Simulation summary

trigonal NaAlMo2O8 [P-3m1] by HSE06 => theoretical VBM–CBM gap 5.34 eV; vs observed: NaAlMo2O8 (monoclinic, C2/c): optical gap = 4.5 eV (ceramic, diffuse reflectance)
monoclinic La2CoAgGa [P21/m] by r2SCAN => Ag 4d PDOS per atom integrated over occupied states 9.7, occupied Ag 4d band center relative to the Fermi level -5.08 eV, Ga 4s PDOS per atom integrated over occupied states 1.3, occupied Ga 4s band center relative to the Fermi level -6.24 eV, Ga 4p PDOS per atom integrated over occupied states 2.3, occupied Ga 4p band center relative to the Fermi level -1.91 eV
TiZn3/Ga2AsSb(001) Schottky contact by r2SCAN => specific interfacial energy 0.68 J m-2
Au2InAlSSe3 [P1] by optB86b-vdW+U => theoretical minimum vertical band gap 1.781 eV
tetragonal MgHgZn2Se4 [I-42m] by DD-r2SCANH with spin-orbit coupling => minimum direct energy gap less the fundamental gap with the dielectric-dependent hybrid DD-r²SCANH 0.00 eV
orthorhombic Ac2TiN3H [Immm] by r2SCAN => electron DOS effective mass 1.3 m_0, effective density of states in the conduction band at 300 K 3.7e+19 cm⁻³, CB1–CB2 separation 1.06 eV, effective mass (holes) 0.63 m_0, hole DOS effective mass 1.0 m_0, VB effective density of states at 300 K 2.6e+19 cm⁻³
PdPb2, (100)-oriented film, about 14 Å thick, with germanium in place of the outermost lead by PBEsol (remark: doubtful) => average DOS within approximately ±0.2 eV of the Fermi level 0.633 states/eV per atom
monoclinic LaPdGa11 [C2/m] by r2SCAN => Ga 4s PDOS per atom integrated over occupied states 1.1, occupied Ga 4s band center relative to the Fermi level -5.84 eV, Ga 4p PDOS per atom integrated over occupied states 1.9, occupied Ga 4p band center relative to the Fermi level -4.21 eV
hexagonal CaPd3Al2 [P6/mmm] by r2SCAN => DOS at EF 0.23 per eV per atom
melt-quenched amorphous (HfO2)0.6(TiO2)0.4 by r2SCAN+rVV10 (remark: a learned potential made the glass) => cv (harmonic, 100 K) 0.138 kJ/(kg K), cv (harmonic, 150 K) 0.213 kJ/(kg K), cv (harmonic, 200 K) 0.273 kJ/(kg K), cv (harmonic, 250 K) 0.318 kJ/(kg K), cv (harmonic, 300 K) 0.351 kJ/(kg K), cv (harmonic, 400 K) 0.394 kJ/(kg K)
tetragonal ZnHg4Se2Te3 [I-4m2], ε_biax = +1% in the (001) plane by PBEsol => atomic volume 31.2 Å^3/atom
cubic CuMn4GaSe8 [F-43m] by HSE06 => theoretical VBM–CBM gap 0.00 eV
tetragonal CaRh4In3 [P4/mmm] by r2SCAN (remark: metallic, and in good metals electrons carry most of the heat) => bulk-to-shear modulus ratio 2.04, longitudinal speed of sound 4.88 km s⁻¹, transverse acoustic velocity 2.66 km s⁻¹, average elastic wave velocity vm 2.97 km s⁻¹, characteristic Debye temperature Θ 343 K, minimum lattice thermal conductivity 0.86 W/m·K
layered perovskite Rb2MnF4 by r2SCAN+U => site-averaged Mn spin moment (incl. induced contributions) 5 Bohr magnetons
tetragonal MgRuIr6 [P4/mmm] by r2SCAN => plasma frequency 5.64 eV, Fermi-surface rms average of vF 5.04 ×10⁵ m/s, electrical resistivity times electron MFP 8.53 ×10⁻¹⁶ Ω m², ħω_p,min 4.32 eV, ħω_p (max) 6.19 eV, best-axis ρλ 7.12 ×10⁻¹⁶ Ω m²
monoclinic Ba2MgIn2Bi4 [C2/m] by r2SCAN+rVV10 => mean net atomic charge of Ba from Bader analysis 1.26 e, mean net atomic charge of Mg from Bader analysis 1.44 e, mean net atomic charge of In from Bader analysis 0.13 e, mean net atomic charge of Bi from Bader analysis -1.06 e